GaSnYb (P63/mmc, hexagonal)
functional: DFT (PBEsol)
phonon-limited resistivity at 300 K along the best direction: 21.16 μΩ cm
ratio of the highest to the lowest resistivity by direction: 3.04
phonon-limited resistivity at 77 K by Ziman's formula: 5.46 μΩ cm
rise of the phonon-limited resistivity with temperature at 300 K: 0.347 % per K

Al2Si2Y (P-3m1, trigonal)
functional: DFT (PBEsol)
phonon-limited resistivity at 300 K along the best direction: 10.06 μΩ cm
ratio of the highest to the lowest resistivity by direction: 9.36
resistivity at 300 K of a square wire 8 nm wide: 19.6 μΩ cm

H2LiPt (R-3m, rhombohedral)
functional: r2SCAN meta-GGA
phonon-limited resistivity at 300 K along the best direction: 2.99 μΩ cm
ratio of the highest to the lowest resistivity by direction: 182.90
phonon-limited resistivity at 77 K by Ziman's formula in r2SCAN: 0.80 μΩ cm
rise of the phonon-limited resistivity with temperature at 300 K in r2SCAN: 0.36 % per K
Drude lifetime of the electrons at 300 K in r2SCAN: 34.7 fs
plasma energy in r2SCAN: 5.61 eV

InRe2Zr3 (P4/mmm, tetragonal)
functional: DFT (PBEsol)
phonon-limited resistivity at 300 K along the best direction: 21.68 μΩ cm
ratio of the highest to the lowest resistivity by direction: 2.51
phonon-limited resistivity at 77 K by Ziman's formula: 4.33 μΩ cm
rise of the phonon-limited resistivity with temperature at 300 K: 0.36 % per K
Drude lifetime of the electrons at 300 K: 10.4 fs
plasma energy in PBEsol: 4.17 eV

Hf2Ni (I4/mcm, tetragonal)
functional: DFT (PBEsol)
phonon-limited resistivity at 300 K along the best direction: 104.38 μΩ cm
ratio of the highest to the lowest resistivity by direction: 1.24
phonon-limited resistivity at 77 K by Ziman's formula: 24.19 μΩ cm
rise of the phonon-limited resistivity with temperature at 300 K: 0.35 % per K
Drude lifetime of the electrons at 300 K: 7.6 fs
plasma energy in PBEsol: 2.32 eV

Co4Pa3Sn4Th (I-42m, tetragonal)
functional: DFT (PBEsol)
phonon-limited resistivity at 300 K along the best direction: 184.25 μΩ cm
ratio of the highest to the lowest resistivity by direction: 1.10
phonon-limited resistivity at 77 K by Ziman's formula: 41.33 μΩ cm
rise of the phonon-limited resistivity with temperature at 300 K: 0.342 % per K
Drude lifetime of the electrons at 300 K: 7.1 fs
plasma energy in PBEsol: 1.90 eV

In2Sr (P63/mmc, hexagonal)
functional: DFT (PBEsol)
phonon-limited resistivity at 300 K along the best direction: 25.34 μΩ cm
ratio of the highest to the lowest resistivity by direction: 2.54
phonon-limited resistivity at 77 K by Ziman's formula: 6.46 μΩ cm
rise of the phonon-limited resistivity with temperature at 300 K: 0.345 % per K
Drude lifetime of the electrons at 300 K: 32.6 fs
plasma energy in PBEsol: 2.17 eV

CuGe2LaNi (I-4m2, tetragonal)
functional: DFT (PBEsol)
phonon-limited resistivity at 300 K along the best direction: 11.33 μΩ cm
ratio of the highest to the lowest resistivity by direction: 1.85
phonon-limited resistivity at 77 K by Ziman's formula: 2.98 μΩ cm
rise of the phonon-limited resistivity with temperature at 300 K: 0.35 % per K
Drude lifetime of the electrons at 300 K: 11.9 fs
plasma energy in PBEsol: 5.02 eV